* cubic strontium aluminum tungsten oxide Sr2AlWO6 (space group Fm-3m, no. 225): r²SCAN conventional cell volume 464.4 Å³, number of formula units Z 4
* triclinic lithium tungsten oxide Li4WO5 (space group P-1, no. 2): HSE unit cell volume (20 atoms) 177.4 Å³
* orthorhombic ordered BaSe0.25Te0.75 (space group Cmmm, no. 65): CAM-B3LYP cell volume (16 atoms) 687.3 Å³
* orthorhombic TaNb3AsSb3 (space group Pmm2, no. 25): HSE unit-cell volume 159.7 Å³, number of formula units Z 1
* monoclinic Sr11EuBi12Cu12S36 (space group Pm, no. 6): r²SCAN cell volume V 1637 Å³, number of atoms in the cell 72, volume per atom 22.74 Å³
* Ge3Si (space group P-6m2): PET-OMAD-S (machine-learned potential) volume of the conventional unit cell (8 atoms) 175.9 Å³, volume per atom 21.98 Å³
* trigonal indium aluminum gallium nitride In3AlGa2N6 (space group P31m, no. 157): GFN1-xTB (tight binding) unit-cell volume (12 atoms) 179.1 Å³
* In (space group Im-3m): GGA-PBE unit cell volume (2 atoms) 55.91 Å³
* triclinic C10H14O4Pt (space group P-1, no. 2): r²SCAN+rVV10+SOC unit cell volume (Z = 1) 261.0 Å³
* monoclinic Pb2OI2 (space group P2_1/m, no. 11): r²SCAN+rVV10 cell volume (Z = 4) 675.0 Å³
* CaAl2Si2-type BaCd2As2 (space group P-3m1, no. 164): r²SCAN unit cell volume 138.5 Å³, number of atoms in the cell 5
* cubic Co7Pt intermetallic (space group Fm-3m, no. 225): r²SCAN unit cell volume 370.6 Å³, number of formula units Z 4, volume per atom 11.58 Å³
* tetragonal strontium neptunium nitride Sr4NpN5 (space group I4, no. 79): r²SCAN volume of the unit cell 348.2 Å³, number of formula units Z 2
* tetragonal V2NbNi intermetallic (space group P4/mmm, no. 123): r²SCAN volume of the unit cell (4 atoms) 55.38 Å³
* orthorhombic HfZr2Tl6Ga3 intermetallic (space group Fmmm, no. 69): HSE12s unit cell volume (48 atoms) 1042 Å³, volume per atom 21.72 Å³
* monoclinic calcium niobium oxide Ca3Nb2O8 (space group C2/m, no. 12): GGA-PBEsol unit cell volume 384.1 Å³, number of formula units Z 2